With DFT-PBEsol, we obtain for CsKSbH in P3m1 an elastic Debye temperature of 96.21 K. Calculations on C5H9NO3S in P-1 with r2SCAN+rVV10 yield a theoretical least direct gap of 2.94 eV. With DFT (LDA), we obtain for 9R-barium ruthenate in R-3m a reflectance at 58.4 nm by TDDFT of 21.5 %, a reflectance at 30.4 nm by TDDFT of 1.55 %, a depth of absorption at 58.4 nm by TDDFT of 4.1 nm and a depth of absorption at 30.4 nm by TDDFT of 20.0 nm. With DFT (r2SCAN), we obtain for BaMg2(BO3)2 in P-1 a mean Bader basin volume (Ba) of 25.0 Å³, a mean Bader basin volume (Mg) of 5.2 Å³, a mean Bader basin volume (B) of 1.6 Å³ and a mean Bader basin volume (O) of 18.6 Å³. Calculations on the Fd-3m bismuth stannate (110)/Fm-3m manganese sulfide (100) heterointerface with r2SCAN+rVV10 with HSE06 band edges yield a valence offset (film less substrate) of -2.03 eV and a conduction offset (film less substrate) of -1.33 eV. With DFT (r2SCAN), we obtain for TiW in P4/nmm an interband ε2 (3 eV) of 18 and an interband ε2 (5 eV) of 17. Calculations on La2SiO4Te in Pbcm with DFT (r2SCAN) yield a rms displacement along one axis at 298 K (La) of 0.079 Å, a rms displacement along one axis at 298 K (Si) of 0.067 Å, a rms displacement along one axis at 298 K (O) of 0.084 Å and a rms displacement along one axis at 298 K (Te) of 0.089 Å. With r2SCAN+rVV10, we obtain for KNdSiS4 in P21 a mean Bader basin volume (K) of 21.5 Å³, a mean Bader basin volume (Nd) of 18.9 Å³, a mean Bader basin volume (Si) of 5.4 Å³ and a mean Bader basin volume (S) of 32.3 Å³. With r2SCAN+U, we obtain for RaGd2CoO5 in Immm a theoretical band gap of 2.66 eV. Calculations on Nb on Hf's site in HfO2 in Pca21 with r2SCAN with HSE06 band edges yield an emission width at 300 K (hole capture at charge 0) of 0.65 eV. With DFT (r2SCAN), we obtain for LaIr2Ga2 in I4/mmm a shear modulus of 60.4 GPa, a Young's modulus of 157 GPa, a Poisson ratio of 0.30, a density of 11.7 g/cm³, a hydrostatic bulk modulus of 127 GPa and a universal anisotropy index of 0.11. With r2SCAN with spin–orbit coupling, we obtain for NbFeIrPt in I-4m2 a spin magnetisation of 0.56 T. With MACE-MPA-0 (machine-learned potential), we obtain for Hf3C2N in P-3m1 a lowest optical phonon at the zone centre (negative if imaginary) of 91.47 cm⁻¹. Calculations on the (110) surface of TiRhCu in I4mm (6.7 Å film) with DFT-PBEsol yield a density of states within about 0.2 eV of the Fermi level of 0.861 states/eV per atom. With r2SCAN+rVV10, we obtain for non-crystalline Hf0.67Zr0.2Si0.13O2 (remark: a learned potential made the glass) a mean Born charge (Hf) of 4.97 e, a mean Born charge (O) of -2.41 e, a mean Born charge (Si) of 3.57 e and a mean Born charge (Zr) of 5.06 e. With r2SCAN+rVV10, we obtain for LaAgSe2 in Pm a mean electron mass of 0.42 m_e. With DFT (r2SCAN), we obtain for Cu2ScAlO4 in P-3m1 an electron Frohlich coupling of 1.02, an electron polaron binding of 79 meV, an electron polaron mass of 0.79 m_e, a hole Frohlich coupling of 2.56, a hole polaron binding of 206 meV and a mean longitudinal polar phonon of 77 meV. Calculations on non-crystalline As32Ga15Se53 with a learned potential yield a density of 4.479 g/cm³, a number density of 35.357 atoms/nm³ and a mean coordination of 2.733. Calculations on Sm2Mn2Fe15 in R-3m with DFT (r2SCAN) yield a site moments without 4f moments (Sm) of -0.35 μB and a site moments without 4f moments (Mn) of 3.55 μB. Calculations on Sr4PtIn in C2/c with DFT (r2SCAN) yield an energy of formation of -0.52 eV/atom. With hybrid DFT (HSE06), we obtain for Sb on Si's site in amorphous Na2Si2O5 (mean over sites) (remark: this method missed its lab check; a learned potential made the glass; HSE06 spreads holes too much in silica) a vertical level above valence band (charge +1 to 0) of 4.76 eV, a vertical level below conduction band (charge +1 to 0) of 0.46 eV, a vertical level above valence band (charge 0 to -1) of 4.17 eV, a vertical level below conduction band (charge 0 to -1) of 1.05 eV, a vertical level above valence band (charge -1 to 0) of 0.55 eV and a vertical level below conduction band (charge -1 to 0) of 4.67 eV. With DFT (r2SCAN), we obtain for non-crystalline Ge35Se39Si26 (remark: a learned potential made the glass) a static dielectric constant of 13.868. With DFT (r2SCAN), we obtain for KPdCl2F in P4/mmm a mean Bader basin volume (K) of 20.7 Å³, a mean Bader basin volume (Pd) of 14.8 Å³, a mean Bader basin volume (Cl) of 27.0 Å³ and a mean Bader basin volume (F) of 15.3 Å³. Calculations on KHgAlF6 in P-31c with DFT (r2SCAN) yield an electrons per atom (filled shells, K 3p) of 6.0, a band centre from the valence band top (filled shells, K 3p) of -9.58 eV, an electrons per atom (filled shells, Hg 5d) of 9.9, a band centre from the valence band top (filled shells, Hg 5d) of -3.46 eV, an electrons per atom (filled shells, Al 3p) of 0.5 and a band centre from the valence band top (filled shells, Al 3p) of -3.30 eV.